Computed values

Calculations on KLi2Ga2Ge2 in R-3m with r2SCAN meta-GGA yield an unscreened Drude plasma frequency ħω_p of 2.39 eV, a smallest eigenvalue of the unscreened plasma frequency tensor of 1.53 eV, a position of the lowest plasmon resonance of 12.47 eV, an interband transition threshold of 0.40 eV, a total solar absorptance of an opaque surface of 59 % and a light transmittance τv of a 10 nm layer of 27 %. With r2SCAN meta-GGA, we obtain for Hf2ZrGeO8 in I-42m an electric field gradient (EFG) Vzz at hafnium nuclei of 25.4 ×10²¹ V/m², an asymmetry parameter of the electric field gradient at Hf of 0.00, a Hf quadrupolar coupling magnitude of 2070 MHz, a highest nuclear quadrupole resonance frequency of hafnium of 444 MHz, an electric field gradient (EFG) Vzz at zirconium nuclei of -7.41 ×10²¹ V/m² and an asymmetry parameter of the electric field gradient at Zr of 0.00. Calculations on alpha-Gd2Mo3O12 with r2SCAN and HSE06 yield a vibrational frequency with the highest IR intensity of 678 1/cm, a band strength A of the most intense IR absorption of 3336 km/mol, a ΣI_IR of 15685 km/mol and a highest polar longitudinal optical phonon frequency of 963 1/cm. Calculations on SbTe2 in C2/m with rVV10 yield a softest optical mode frequency at q = 0 (negative if unstable) of 14.85 1/cm. Calculations on a (100)-oriented CaO2 surface in Pna21 (3.5 Å thick film) with r2SCAN meta-GGA yield a computed direct gap Eg,dir of 3.856 eV. With derived from AMSET without the carriers' screening of phonons (r2SCAN's bands fitted to HSE06's, with spin-orbit coupling), and from the phonons' Boltzmann equation (r2SCAN), we obtain for ZnAs2 in P21/c an n-type zT_max at 600 K with κ_lat extrapolated from 300 K of 0.16. With r2SCAN+rVV10 shifted to the HSE06 gap, we obtain for Ag14Mg2Te9 in P-1 a RI at 589 nm (36° from the c axis) of 3.46, a RI at 589 nm (vibration direction 22° from a) of 3.70 and a RI at 589 nm (55° from the c axis) of 4.13. Calculations on Zr3Rh2Ir in Cmmm with r2SCAN meta-GGA yield a first-neighbor distance r(Zr–Rh) of 2.83 angstrom and a first-neighbor distance r(Zr–Ir) of 2.84 angstrom. Calculations on HfZr3P2 in I4mm (same cell size and shape as HfTi3P2) with r2SCAN meta-GGA yield a resistivity ρ at 300 K of 20.7 μΩ·cm. With r2SCAN meta-GGA, we obtain for PdAu8In2 in C2/m an enthalpy of formation of -0.11 eV per atom. Calculations on ZrSnTe3 in Pnma with r2SCAN+rVV10 yield an energy offset between the first and second valence bands of 0.00 eV. With r2SCAN meta-GGA, we obtain for Ti2Ni2GeSb in I-42d a mean Bader charge on titanium atoms of 1.41 e, a mean Bader charge on nickel atoms of -0.89 e, a mean Bader charge on germanium atoms of -0.52 e and a mean Bader charge on antimony atoms of -0.51 e. With r2SCAN+rVV10, we obtain for C14H14MnN2O5S2 in C2/c an electric field gradient (EFG) Vzz at nitrogen nuclei of -7.21 ×10²¹ V/m², an asymmetry parameter of the electric field gradient at N of 0.07, a N quadrupolar coupling magnitude of 3.57 MHz, a highest nuclear quadrupole resonance frequency of nitrogen of 2.74 MHz, an electric field gradient (EFG) Vzz at manganese nuclei of -2.58 ×10²¹ V/m² and an asymmetry parameter of the electric field gradient at Mn of 0.10. Calculations on LaPd4Ga8 in I4/mmm with r2SCAN meta-GGA yield a first-neighbor distance r(Pd–Ga) of 2.62 angstrom, a distance between nearest gallium atoms of 2.63 angstrom and a first-neighbor distance r(La–Ga) of 3.12 angstrom. Calculations on GeSi3 in P-6m2 with r2SCAN meta-GGA yield a theoretical density of 3.14 g/cm^3, an energy relative to competing phases of 21 meV atom⁻¹ and an atomization energy per atom of 4.45 eV per atom. Calculations on holes in Ti2FeNiSb2 in R3m with HSE06 + spin-orbit coupling yield a peak τ-scaled power factor σS²/τ at room temperature of 28 ×10¹⁰ W/(m K² s), a peak τ-scaled power factor σS²/τ at 600 K of 66 ×10¹⁰ W/(m K² s) and a peak τ-scaled power factor σS²/τ at 900 K of 82 ×10¹⁰ W/(m K² s). Calculations on KMgCuS2 in P2/c (external pressure of 1.5 GPa) with DFT (PBEsol) yield a V/N of 21.6 Å^3/atom. With DFT (PBEsol), we obtain for a (001)-oriented cotunnite-type MnF2 surface in Pnma (6.9 Å thick film) (remark: not the ground state) a valence band maximum below the vacuum level of 5.47 eV. Calculations on cubic Laves phase NdMg2 with r2SCAN meta-GGA yield an electric field gradient (EFG) Vzz at neodymium nuclei of 0.00 ×10²¹ V/m², an electric field gradient (EFG) Vzz at magnesium nuclei of 0.74 ×10²¹ V/m², an asymmetry parameter of the electric field gradient at Mg of 0.00, a Mg quadrupolar coupling magnitude of 3.54 MHz and a highest nuclear quadrupole resonance frequency of magnesium of 1.06 MHz. Calculations on Ba3Rh2Al3 in Pnma with r2SCAN meta-GGA yield a maximum ρλ over the transport axes of 81.1 ×10⁻¹⁶ Ω m². Calculations on chiolite (Na5Al3F14) with vdW-DF2 yield a lattice parameter a of 7.113 angstrom and a c-axis length of 10.536 angstrom. As measured, it has a = 7, c = 10.39 Å (chiolite, powder, 298 K, X-ray diffraction). With HSE06 hybrid DFT, we obtain for Mn2FeO4 in C2/m a computed spin-resolved band gap (one channel) of 4.96 eV. With r2SCAN + spin-orbit coupling, we obtain for holes in Sr2Cu2ZnO2S2 in I4/mmm a thermopower at 600 K for a doping level of 1e+18 cm⁻³ of 588 μV K⁻¹, a thermopower at 600 K for a doping level of 1e+19 cm⁻³ of 390 μV K⁻¹, a thermopower at 600 K for a doping level of 1e+20 cm⁻³ of 194 μV K⁻¹ and a thermopower at 600 K for a doping level of 1e+21 cm⁻³ of 85 μV K⁻¹. Calculations on Ti2MnFePt4 in Cmmm with HSE06 hybrid DFT yield a computed E_gap of 0.00 eV. With r2SCAN+rVV10, we obtain for Ba2InBiP in P21/m a maximum ρλ over the transport axes of 419 ×10⁻¹⁶ Ω m². Calculations on HfGa3 in Pm-3m with r2SCAN meta-GGA yield a Hf 5d contribution to N(EF) in states per eV per Hf atom of 0.42, a Ga 4s contribution to N(EF) in states per eV per Ga atom of 0.099 and a Ga 4p contribution to N(EF) in states per eV per Ga atom of 0.18. With r2SCAN+rVV10, we obtain for a film of gold(111) on lanthanum oxyorthosilicate (−101) (X1 oxyorthosilicate structure) (remark: this method failed a lab check: a work of adhesion's change between two substrates) an interfacial cleavage energy of 0.720 J/m^2, a work of adhesion (lesser of the work of separation and twice the metal surface energy) of 0.715 J/m^2 and a contact angle θ of 115 deg. Calculations on cubic InN with r2SCAN meta-GGA yield a theoretical density of 6.85 g/cm^3, an energy relative to competing phases of 13 meV atom⁻¹, an atomization energy per atom of 3.68 eV per atom and a total DOS at the Fermi energy of 0.00 per eV per atom. When it is measured, the density is 6.97 g/cm³ (cubic, X-ray). When InN (wurtzite, P63mc) is measured, the cohesive energy is 175 kcal/mol. With DFT (PBEsol), we obtain for SnSeO5 in C2/c an average high-frequency dielectric constant of 3.625 and a n∞ (orientational average) of 1.904. With r2SCAN+U+rVV10, we obtain for CsPbMn2Cl8 in P-3 a Bader volume averaged over Cs sites of 38.1 Å3, a Bader volume averaged over Pb sites of 20.9 Å3, a Bader volume averaged over Mn sites of 13.7 Å3 and a Bader volume averaged over Cl sites of 32.3 Å3. Calculations on La2Cl5 in P21/m with r2SCAN+rVV10 yield a single-axis rms displacement u_rms (La, 0 K) of 0.038 angstrom and a single-axis rms displacement u_rms (Cl, 0 K) of 0.058 angstrom. With r2SCAN meta-GGA, we obtain for Ca2Pd3O8 in C2/m a vibrational frequency with the highest IR intensity of 507 1/cm, a band strength A of the most intense IR absorption of 1373 km/mol, a ΣI_IR of 7858 km/mol and a highest polar longitudinal optical phonon frequency of 666 1/cm.